Compound & Space group & Functional & Result \\
\hline
La₃Sb₂Se₃ & P2₁/m & r2SCAN meta-GGA & conventional cell volume (Z = 2) 493.9 Å³; volume per atom 30.87 Å³ \\
NbNiO₄ & P2/c & r2SCAN+U & cell volume 124.4 Å³; number of formula units Z 2 \\
MoSeTe & Pmn2₁ & rVV10 & volume of the unit cell (Z = 4) 298.4 Å³ \\
La₃O₆Sn & R3̄ & r2SCAN meta-GGA & unit-cell volume (hexagonal axes, Z = 6) 1051 Å³ \\
AuW & Pm3̄m & r2SCAN meta-GGA & conventional cell volume (Z = 1) 33.18 Å³ \\
C₅Ti₈ & R3̄m & SevenNet-l3i5 (machine-learned potential) & volume of the unit cell (hexagonal axes, Z = 3) 486.2 Å³ \\
SiTi & Cmmm & AM05 & conventional cell volume (Z = 2) 56.01 Å³ \\
N₂TiZr & P4/mmm & GGA-PBEsol & unit cell volume 42.75 Å³; number of atoms in the cell 4; volume per atom 10.69 Å³ \\
CaF₆NaTl & P4₂nm & r2SCAN meta-GGA & conventional cell volume 278.5 Å³; number of formula units Z 2; volume per atom 15.47 Å³ \\
Mo₂Rh₃ & I4/mmm & GGA-PBEsol & unit-cell volume 145.2 Å³; number of formula units Z 2 \\
orthorhombic CoTe₂ & - & r2SCAN meta-GGA & unit cell volume 134.2 Å³; number of atoms in the cell 6 \\
SiSn & P63mc & GGA-PBEsol & unit cell volume (12 atoms) 323.1 Å³; volume per atom 26.93 Å³ \\
Ba₂FFeP₂ & P4̄m2 & r2SCAN meta-GGA & cell volume 148.7 Å³; number of atoms in the cell 6 \\
IrPt₁₀Rh & I4/mmm & PET-OMAD-S (machine-learned potential) & unit cell volume 355.0 Å³; number of atoms in the cell 24; volume per atom 14.79 Å³ \\
NpO₄Zn & Cmmm & r2SCAN meta-GGA & volume of the conventional unit cell (12 atoms) 147.7 Å³ \\
AuInO₄Ra₂ & P4/mmm & r2SCAN meta-GGA & conventional cell volume 152.6 Å³; number of atoms in the cell 8 \\